Computed values

With HSE06, we obtain for the boron–carbon complex (B_{Si}–C_{N}) in sinoite (Si2N2O) (remark: B_Si–C_N can rearrange into a lower defect) a transition level above valence band (0/-1) of 1.47 eV, a transition level below conduction band (0/-1) of 5.14 eV, a transition level above valence band (-1/-2) of 4.11 eV and a transition level below conduction band (-1/-2) of 2.50 eV.

With HSE06, we obtain for an aluminum-for-silicon substitution in RuFeTiSi (space group F-43m) a transition level above valence band (0/-1) of 0.00 eV and a transition level below conduction band (0/-1) of 1.37 eV.

Calculations on a nitrogen-for-oxygen substitution in Ta2O5 (space group Cm) (site 2a: 0.32 0 0.16) with HSE06 (remark: further charges may be stable) yield a transition level above valence band (+3/+1) of 1.85 eV, a transition level below conduction band (+3/+1) of 2.79 eV, a transition level above valence band (+1/-1) of 2.11 eV and a transition level below conduction band (+1/-1) of 2.53 eV.

With HSE06, we obtain for a carbon-for-oxygen substitution in Bi2O3 (space group P21/c) (at (0.22, 0.05, 0.34) on a 4e lattice site) (remark: further charges may be stable) a transition level above valence band (+4/-2) of 2.23 eV and a transition level below conduction band (+4/-2) of 1.11 eV.

Calculations on a fluorine-for-oxygen substitution in BaZn2P2O8 (space group P21/c) (at (0.44, 0.65, 0.62) on a 4e lattice site) with r²SCAN with HSE06 band edges yield a transition level above valence band (+1/-1) of 3.99 eV and a transition level below conduction band (+1/-1) of 2.12 eV.

Calculations on Li on Zn's site in CsTmZnSe3 (space group Cmcm) with HSE06 (remark: further charges may be stable; 4f levels left out) yield a transition level above valence band (+1/-1) of 0.17 eV and a transition level below conduction band (+1/-1) of 2.90 eV.

With r²SCAN with HSE06 band edges, we obtain for a fluorine monovacancy in Mg5B3O9F (space group Pnma) a transition level above valence band (+1/0) of 4.59 eV, a transition level below conduction band (+1/0) of 2.68 eV, a transition level above valence band (0/-1) of 5.58 eV and a transition level below conduction band (0/-1) of 1.68 eV.

Calculations on a barium interstitial in high-temperature BaGeO3 with HSE06 (remark: further charges may be stable) yield a transition level above valence band (+2/+1) of 4.81 eV and a transition level below conduction band (+2/+1) of 0.68 eV.

With r²SCAN with HSE06 band edges, we obtain for interstitial H in RbNa2BO3 (space group Pmmn) a transition level above valence band (+1/0) of 2.90 eV and a transition level below conduction band (+1/0) of 1.95 eV.

Calculations on a scandium-for-hafnium substitution in HfRbF5 (space group Cmce) with HSE06 yield a transition level above valence band (+1/0) of 0.71 eV, a transition level below conduction band (+1/0) of 8.40 eV, a transition level above valence band (0/-1) of 1.61 eV and a transition level below conduction band (0/-1) of 7.50 eV.

Calculations on the aluminum–boron complex (Al_{B}–B_{N}) in h-BN with PBE0 (remark: Al_B–B_N(+4) may not be converged; Al_B–B_N(+3) may not be converged) yield a transition level above valence band (+4/+3) of 0.40 eV.

Calculations on Si on Be's site in Na2BeSiO4 (space group P21/c) with HSE06 (remark: further charges may be stable) yield a transition level above valence band (+2/0) of 4.58 eV and a transition level below conduction band (+2/0) of 1.95 eV.